formula	symmetry	case	theory	remark	result
ZnPdY	Pnma, no. 62	-	DFT (r2SCAN)	-	plasma frequency ωp 4.1 eV; root mean square electron velocity on the Fermi surface 0.51 ×10⁶ m/s; N(EF) for both spins 0.47 per eV per atom; electron-phonon coupling parameter λep 0.38; λtr 0.39; phonon energy at which the cumulative transport electron-phonon coupling reaches half its total 12 meV
NiMoTi3	Cmcm, no. 63	-	DFT (r2SCAN)	metallic, and in good metals electrons carry most of the heat	bulk/shear modulus ratio 2.21; longitudinal sound velocity 6.18 km/s; transverse speed of sound 3.28 km/s; average sound velocity 3.67 km/s; Debye temperature (ΘD) 444 K; amorphous limit of the lattice thermal conductivity 1.2 W m-1 K-1
InZnAg6	R-3, no. 148	-	DFT (r2SCAN)	-	cell volume per atom 18 Å³ per atom
Ir7La4Ge6	Im-3m, no. 229	-	DFT (r2SCAN)	-	real dielectric function ε1(633 nm) 18; imaginary part of the dielectric function at 633 nm 24
delta′-SrSiO3	P2_1/c, no. 14	Fe_i	r2SCAN, against HSE06's band edges	-	donor ionisation energy (EC − ED) 1.62 eV; acceptor charge transition level referenced to the VBM 5.22 eV; ionization energy of the deepest defect level, measured from the nearer band edge 2.96 eV
Al4Nb2Zr	I4/mmm, no. 139	-	SG4	-	R at 589 nm 52.31 %; refractive index at 589 nm 3.578; extinction coefficient at 589 nm 3.008; refractive index at 193 nm 1.747; extinction coefficient at 193 nm 2.817
ullmannite-type PdSbS	P2_13, no. 198	-	DFT-PBEsol	-	ρ_calc 7.39 g/cc; signed distance to the hull of all other phases (positive above) -58 meV/atom; N(EF) 0.40 per eV per atom
ZnPt3La2Ge4	P-4m2, no. 115	-	DFT (r2SCAN)	-	electric field gradient (EFG) Vzz at lanthanum nuclei 4.67 ×10²¹ V/m²; asymmetry parameter η of the La EFG tensor 0.67; La quadrupolar coupling magnitude 23.3 MHz; position of the highest-frequency peak in the lanthanum NQR spectrum 4.74 MHz; electric field gradient (EFG) Vzz at zinc nuclei -3.27 ×10²¹ V/m²; asymmetry parameter η of the Zn EFG tensor 0.00